Computed values

crystal  space group  case  measured  theory  result
silver palladium fluoride AgPdF₃  P2₁/m  -  -  r2SCAN  vibrational entropy (50 K) 22.5 J/(mol K); vibrational entropy (100 K) 58.0 J/(mol K); vibrational entropy (200 K) 114.5 J/(mol K); vibrational entropy (298 K) 156.0 J/(mol K); vibrational entropy (600 K) 236.5 J/(mol K); vibrational entropy (1000 K) 299.0 J/(mol K)
Cu2 Ge1 Hg1 Se2 Te2  C2  -  -  r2SCAN+rVV10  vibrational entropy (50 K) 62.4 J/(mol K); vibrational entropy (100 K) 143.2 J/(mol K); vibrational entropy (200 K) 260.0 J/(mol K); vibrational entropy (298 K) 335.2 J/(mol K); vibrational entropy (600 K) 471.2 J/(mol K); vibrational entropy (1000 K) 572.8 J/(mol K)
Hf-Ti-Zn compound Hf₃Ti₂Zn  Cmmm  -  -  r2SCAN  energy above hull 89 meV/atom; cohesive energy 5.01 eV/atom; states at Fermi level 0.91 per eV per atom; unenhanced Sommerfeld coefficient 12.84 mJ/(mol K²); density 10.01 g/cm³; formation energy with spin-orbit coupling -0.024 eV/atom
La7Al  Fm-3m  -  -  r2SCAN  energy above hull 74 meV/atom; cohesive energy 3.94 eV/atom; states at Fermi level 1.09 per eV per atom; unenhanced Sommerfeld coefficient 20.48 mJ/(mol K²); density 6.26 g/cm³
Y-Cu-Au compound Y₆Cu₂Au  Immm  -  -  r2SCAN  energy above hull 45 meV/atom; cohesive energy 4.29 eV/atom; states at Fermi level 0.81 per eV per atom; unenhanced Sommerfeld coefficient 17.28 mJ/(mol K²); density 6.23 g/cm³; formation energy with spin-orbit coupling -0.309 eV/atom
Ca2 N1 Nb1 O3  Cmc2₁  -  -  r2SCAN  isochoric heat capacity (50 K) 15.4 J/(mol K); isochoric heat capacity (100 K) 52.5 J/(mol K); isochoric heat capacity (200 K) 109.2 J/(mol K); isochoric heat capacity (298 K) 136.5 J/(mol K); isochoric heat capacity (600 K) 162.4 J/(mol K); isochoric heat capacity (1000 K) 170.1 J/(mol K)
strontium copper manganese oxide SrCuMn₂O₅  Pnma  -  -  PET-OMat, harmonic, on a structure that the potential relaxed and DFT didn't  ratio of the lowest phonon gap's upper edge to its lower (1 if there is no gap) by a learned potential 1.01; zero-point energy by a learned potential 57.1 meV per atom; vibrational entropy at 298 K by a learned potential 198.0 J/(mol K)
Sr3AlO4F  I4/mcm  -  -  r2SCAN  isochoric heat capacity (50 K) 39.6 J/(mol K); isochoric heat capacity (100 K) 96.3 J/(mol K); isochoric heat capacity (200 K) 155.7 J/(mol K); isochoric heat capacity (298 K) 183.6 J/(mol K); isochoric heat capacity (600 K) 211.5 J/(mol K); isochoric heat capacity (1000 K) 219.6 J/(mol K)
Ni1 O6 Pt1 Sb1  P4₂nm  -  -  r2SCAN+U  energy above hull 30 meV/atom; states at Fermi level 0.21 per eV per atom; unenhanced Sommerfeld coefficient 4.50 mJ/(mol K²); density 7.98 g/cm³; formation energy with spin-orbit coupling -1.169 eV/atom
BaInSn2Br8  P2/m  -  -  r2SCAN+rVV10  energy above hull 116 meV/atom; cohesive energy 3.14 eV/atom; states at Fermi level 0.22 per eV per atom; unenhanced Sommerfeld coefficient 6.1 mJ/(mol K²); density 4.37 g/cm³; formation energy with spin-orbit coupling -1.163 eV/atom
C1 Hf1 N2 Nb2  Immm  -  -  PBEsol+DMFT  electronic heat capacity coefficient γ 5.928 mJ/(mol K²)
Ta-Mo compound TaMo₂  P3̄m1  -  -  r2SCAN  energy above hull 25 meV/atom; cohesive energy 6.56 eV/atom; states at Fermi level 0.47 per eV per atom; unenhanced Sommerfeld coefficient 3.36 mJ/(mol K²); density 12.66 g/cm³; formation energy with spin-orbit coupling -0.164 eV/atom
Y-Ag-Ga compound YAg₂Ga  P6₃/mmc  -  -  r2SCAN  energy above hull 103 meV/atom; cohesive energy 3.50 eV/atom; states at Fermi level 0.54 per eV per atom; unenhanced Sommerfeld coefficient 5.12 mJ/(mol K²); density 7.65 g/cm³
Nb2Mo5W5  P2/m  1 + 1 superlattice  -  PBEsol+DMFT  electronic heat capacity coefficient γ 14.84 mJ/(mol K²)
Be15 Ge16 P32 Pb1  P4̄  -  -  r2SCAN, harmonic  ratio of the lowest phonon gap's upper edge to its lower (1 if there is no gap) by r2SCAN 1.28; zero-point energy by r2SCAN 60.0 meV per atom; vibrational entropy at 298 K by r2SCAN 1338 J/(mol K)
As1 B4 P2 Sb1  P4̄m2  -  -  PBEsol  entropy at 298.15 K 113.52 J/(mol K)
gadolinium nickel aluminum silicide Gd₂NiAl₄Si₂  I4/mmm  -  -  PBEsol+DMFT  electronic heat capacity coefficient γ 6.669 mJ/(mol K²)
RuB  P63/mmc  -  -  PBEsol+DMFT  electronic heat capacity coefficient γ 1.324 mJ/(mol K²)
aluminum tungsten sulfide AlW₄S₈  F4̄3m  -  -  r2SCAN  energy above hull 72 meV/atom; cohesive energy 5.39 eV/atom; states at Fermi level 0.61 per eV per atom; unenhanced Sommerfeld coefficient 18.6 mJ/(mol K²); density 7.28 g/cm³; formation energy with spin-orbit coupling -0.837 eV/atom
Ba2 Ca3 Cu4 O12 Tl2  I4/mmm  -  -  r2SCAN  energy above hull 5 meV/atom; cohesive energy 4.60 eV/atom; states at Fermi level 0.09 per eV per atom; unenhanced Sommerfeld coefficient 4.8 mJ/(mol K²); density 6.60 g/cm³; formation energy with spin-orbit coupling -1.806 eV/atom
K1 La1 S4 Si1  P2₁  -  -  r2SCAN+rVV10  vibrational entropy (50 K) 27.3 J/(mol K); vibrational entropy (100 K) 77.7 J/(mol K); vibrational entropy (200 K) 159.6 J/(mol K); vibrational entropy (298 K) 217.7 J/(mol K); vibrational entropy (600 K) 331.8 J/(mol K); vibrational entropy (1000 K) 419.3 J/(mol K)
V-Co-Cu compound VCo₂Cu  Fm3̄m  -  -  r2SCAN  energy above hull 60 meV/atom; cohesive energy 4.52 eV/atom; states at Fermi level 0.57 per eV per atom; unenhanced Sommerfeld coefficient 5.32 mJ/(mol K²); density 8.46 g/cm³
Ca1 O4 S1  I4₁/amd  -  Ca1 O4 S1 (anhydrite (insoluble), Cmcm): heat capacity = 23.82 cal/(mol K) (298 K)  a learned potential, harmonic, at constant volume, without any electrons' part, on a structure that the potential relaxed and DFT didn't  harmonic heat capacity at 298 K by a learned potential 96.0 J/(mol K)
MgIrGa5  P4/mmm  -  -  r2SCAN  energy above hull 68 meV/atom; cohesive energy 3.54 eV/atom; states at Fermi level 0.25 per eV per atom; unenhanced Sommerfeld coefficient 4.20 mJ/(mol K²); density 7.93 g/cm³; formation energy with spin-orbit coupling -0.244 eV/atom
cerium dysprosium nitride CeDyN₂  R3̄m  -  -  r2SCAN  energy above hull 14 meV/atom; states at Fermi level 0.50 per eV per atom; unenhanced Sommerfeld coefficient 4.68 mJ/(mol K²); density 8.88 g/cm³; net moment without the 4f moments of Dy 0.00 μB per formula unit
scandium telluride ScTe  P6̄m2  -  -  r2SCAN  entropy at 298.15 K 75.82 J/(mol K)
C4 Hf1 Nb1 Ta1 W1  Cm  -  -  PBEsol+DMFT  electronic heat capacity coefficient γ 5.864 mJ/(mol K²)
AgNi3O2F6  P-3m1  -  -  r2SCAN+U  energy above hull 218 meV/atom; states at Fermi level 0.22 per eV per atom; unenhanced Sommerfeld coefficient 6.4 mJ/(mol K²); density 4.77 g/cm³
Mg-Ni-Pt-Pd compound Mg₆NiPtPd₄  I4/mmm  -  -  PBEsol+DMFT  electronic heat capacity coefficient γ 8.96 mJ/(mol K²)
C1 Sb1 Ti2  P6₃/mmc  -  -  r2SCAN  energy above hull 8 meV/atom; cohesive energy 5.65 eV/atom; states at Fermi level 0.64 per eV per atom; unenhanced Sommerfeld coefficient 6.08 mJ/(mol K²); density 6.38 g/cm³; formation energy with spin-orbit coupling -0.772 eV/atom
Ca-Zn compound CaZn  Cmcm  -  standard entropy = 66.6 J/(mol K) (δ, 298 K)  r2SCAN  vibrational entropy (50 K) 10.4 J/(mol K); vibrational entropy (100 K) 31.2 J/(mol K); vibrational entropy (200 K) 61.2 J/(mol K); vibrational entropy (298 K) 80.2 J/(mol K); vibrational entropy (600 K) 114.6 J/(mol K); vibrational entropy (1000 K) 139.8 J/(mol K)
indium tin antimonide InSnSb₂  R3̄m  -  -  r2SCAN+rVV10  energy above hull 73 meV/atom; cohesive energy 2.96 eV/atom; states at Fermi level 0.53 per eV per atom; unenhanced Sommerfeld coefficient 5.04 mJ/(mol K²); density 7.05 g/cm³; formation energy with spin-orbit coupling -0.036 eV/atom